First-principles data

- ordered Hf0.5Zr0.5Pd3 (R-3m): r²SCAN unit cell volume (hexagonal axes, 48 atoms) 762.7 Å³, volume per atom 15.89 Å³